At the r²SCAN+rVV10 level, CaB₅O₈(OH)·H₂O [P2₁/c] shows a layer exfoliation energy of 41.4 meV/Å², a layer exfoliation energy (ΔE_exf) of 40 meV atom⁻¹, a rigid-layer exfoliation energy of 52.7 meV/Å² and a monolayer ionization potential of 7.65 eV.
At the r²SCAN+rVV10 level, C₆H₆N₄Ni [Pbcn] shows a layer exfoliation energy of 15.4 meV/Å², a layer exfoliation energy (ΔE_exf) of 29 meV atom⁻¹, a monolayer ionization potential of 4.73 eV, a monolayer electron affinity of 2.50 eV and a layer height h from lowest to highest nucleus of 4.87 angstrom.
At the r²SCAN+rVV10 level, AsP [P3m1] shows a layer exfoliation energy of 16.2 meV/Å², a layer exfoliation energy (ΔE_exf) of 83 meV atom⁻¹, a work function difference ΔΦ between the two faces of the monolayer of 0.47 eV and a layer height h from lowest to highest nucleus of 1.30 angstrom.
According to r²SCAN+rVV10, Ba3ZnGa [Cmcm] has a layer exfoliation energy of 37.6 meV/Å², a layer exfoliation energy (ΔE_exf) of 126 meV atom⁻¹, a N(EF) of the monolayer of 0.63 per eV per atom, a monolayer WF of 2.49 eV and a layer height h from lowest to highest nucleus of 7.77 angstrom.
At the r²SCAN+rVV10 level, HfW2O8 [P-3m1] shows a layer exfoliation energy of 34.9 meV/Å², a layer exfoliation energy (ΔE_exf) of 96 meV atom⁻¹ and a monolayer ionization potential of 9.32 eV.
According to r²SCAN+rVV10, Bi₂Ba₃Te₂S₄ [R-3m] has a layer exfoliation energy of 18.0 meV/Å², a layer exfoliation energy (ΔE_exf) of 28 meV atom⁻¹ and a monolayer ionization potential of 6.13 eV.
According to r²SCAN+rVV10, RuAg₂NaBr₈ [P2/m] has a layer exfoliation energy of 15.2 meV/Å², a layer exfoliation energy (ΔE_exf) of 69 meV atom⁻¹, a monolayer ionization potential of 6.56 eV and a monolayer electron affinity of 6.47 eV.
At the r²SCAN+rVV10 level, ZrGeTe3Se [Cmc21] shows a layer exfoliation energy of 23.6 meV/Å², a layer exfoliation energy (ΔE_exf) of 86 meV atom⁻¹, a monolayer ionization potential of 4.77 eV and a monolayer electron affinity of 3.92 eV.
According to r²SCAN+rVV10, Os₂AgF₁₂ [P-1] has a layer exfoliation energy of 15.9 meV/Å², a layer exfoliation energy (ΔE_exf) of 26 meV atom⁻¹, a monolayer WF of 8.31 eV and a monolayer total magnetic moment of 5 μB per formula unit.